First-principles data

BiSc3Te2 in Immm, No. 71 | r2SCAN+rVV10 | conventional cell volume (12 atoms): 308.3 Å³ | volume per atom: 25.69 Å³
RaSrNi2Si2 in Pcca, No. 54 | DFT (r2SCAN) | conventional cell volume (24 atoms): 570.0 Å³
BaSc3Al8 in P3m1, No. 156 | PET-OMat-S (machine-learned potential) | conventional cell volume: 242.6 Å³ | number of atoms in the cell: 12
ScRhB in P-62m, No. 189 | DFT (r2SCAN) | conventional cell volume: 115.8 Å³ | number of atoms in the cell: 9 | volume per atom: 12.87 Å³
α-cadmium orthotellurate | hybrid DFT (HSE06) | conventional cell volume: 251.4 Å³ | number of formula units Z: 2 | volume per atom: 12.57 Å³
Tl3NbO4 in R3m, No. 160 | r2SCAN+rVV10 | conventional cell volume (hexagonal axes, 24 atoms): 489.6 Å³
La2MnGa10 in I4/mmm, No. 139 | DFT (r2SCAN) | conventional cell volume: 507.0 Å³ | number of atoms in the cell: 26 | volume per atom: 19.50 Å³
CsRbPbCd2Se4 in Cm, No. 8 | DFT (r2SCAN) | conventional cell volume (Z = 2): 587.6 Å³ | volume per atom: 32.64 Å³
Cu3NiO5 in P1, No. 1 | r2SCAN+U | conventional cell volume (72 atoms): 694.1 Å³
MgCd2HgTe4 in Pm | PET-OMat-S (machine-learned potential) | conventional cell volume: 287.9 Å³ | number of formula units Z: 1
Be2Pb2As3P in R3m, No. 160 | PET-MAD-S 1.6 (machine-learned potential) | conventional cell volume (hexagonal axes): 556.0 Å³ | number of formula units Z: 3
WMo2 in Fmmm, No. 69 | DFT (PBEsol) | conventional cell volume (Z = 4): 185.4 Å³
SnGe7 in P-43m, No. 215 | DFT (r2SCAN) | conventional cell volume: 194.6 Å³ | number of formula units Z: 1
LaInSe2 in Pmc21 | PET-OMat-S (machine-learned potential) | conventional cell volume: 215.9 Å³ | number of atoms in the cell: 8
Ti4Au4C3 in R-3m | DFT (r2SCAN) | conventional cell volume (hexagonal axes): 450.4 Å³ | number of formula units Z: 3
BaAgBi in P63/mmc, No. 194 | DFT (r2SCAN) | conventional cell volume: 201.1 Å³ | number of formula units Z: 2 | volume per atom: 33.51 Å³
C15 LaRu2 in Fd-3m, No. 227 | LAK | conventional cell volume: 494.4 Å³ | number of formula units Z: 8 | volume per atom: 20.60 Å³
NiPt2 in I4/mmm, No. 139 | DFT (r2SCAN) | conventional cell volume (6 atoms): 83.25 Å³
CuAl2Se4 in I-42m, No. 121 | SOGGA | conventional cell volume (14 atoms): 310.7 Å³
CsSnSb in P63mc, No. 186 | PET-OMat-S (machine-learned potential) | conventional cell volume: 258.0 Å³ | number of formula units Z: 2
Sn2SiSe2S2 in Cm | DFT (PBEsol) | conventional cell volume (Z = 2): 379.3 Å³
Hf2NbGe2 in P4/mbm | DFT (r2SCAN) | conventional cell volume (Z = 2): 180.0 Å³ | volume per atom: 18.00 Å³
boron nitride in R3m, No. 160 | optB86b-vdW | conventional cell volume (hexagonal axes): 160.4 Å³ | number of atoms in the cell: 18
half-Heusler LiAlSn in F-43m | DFT (PBE) | conventional cell volume (12 atoms): 268.7 Å³